First-principles data

AlB2-type ZrB2 (space group P6/mmm, no. 191) | GGA-PBE | S_298.15 36.42 J/(mol K) [observed: standard entropy 35.9 J/(mol K) (298 K)]
KSnBi (space group P63mc, no. 186) | GGA-PBEsol | S_298.15 152.04 J/(mol K)
Ga2AlP2Sb (space group P3m1, no. 156) | GGA-PBEsol | S_298.15 175.02 J/(mol K)
AlB2-type VB2 (space group P6/mmm), at 10 GPa | GGA-PBEsol | S_298.15 28.644 J/(mol K) [observed: VB2 (P6/mmm) at ambient pressure: standard entropy 30.12 J/(mol K) (298.15 K)]
wurtzite InN (space group P63mc), at 6 GPa | GGA-PBEsol | S_298.15 44.96 J/(mol K) [observed: InN (hexagonal, P63mc) at ambient pressure: standard entropy 43.5 J/(mol K) (298 K)]
delafossite CuAlO2 (space group R-3m, no. 166), under 8 GPa pressure | PET-OMAD-S (machine-learned potential) | S_298.15 63.92 J/(mol K) [observed: CuAlO2 (R-3m) at ambient pressure: standard entropy 67 J/(mol K) (298 K)]
Ru2IrNi (space group P-6m2, no. 187) | PET-OMAD-S (machine-learned potential) | S_298.15 119.12 J/(mol K)
Ir3Ni (space group P-6m2, no. 187) | PET-OMAD-S (machine-learned potential) | S_298.15 135.16 J/(mol K)
gamma-MoC (space group P-6m2, no. 187), under 2.5 GPa pressure | GGA-PBEsol | S_298.15 25.96 J/(mol K) [observed: MoC (phase not stated) at ambient pressure: standard entropy 36.67 J/(mol K) (298 K)]
khatyrkite (Al2Cu), under 3 GPa pressure | GGA-PBEsol | S_298.15 81.18 J/(mol K)
hexagonal diamond Sn (space group P63/mmc) | GGA-PBEsol | S_298.15 44.25 J/(mol K) [observed: Sn (β (white tin), tetragonal, I41/amd): standard entropy 51.2 J/(mol K) (298 K)]
wurtzite BeO, under 12 GPa pressure | PET-OMAD-S (machine-learned potential) | S_298.15 13.706 J/(mol K) [observed: BeO (hexagonal, P63mc) at ambient pressure: standard entropy 3.37 cal/(mol K)]
BAlP2 (space group P3m1, no. 156) | GGA-PBEsol | S_298.15 67.72 J/(mol K)
Pb2CdS2Se (space group P-3m1) | PET-OMAD-S (machine-learned potential) | S_298.15 271.44 J/(mol K)
CO2 (space group I-42d, no. 122) | PET-OMAD-S (machine-learned potential) | S_298.15 20.991 J/(mol K)
Pb2CdS3 (space group P-3m1) | GGA-PBEsol | S_298.15 255.00 J/(mol K)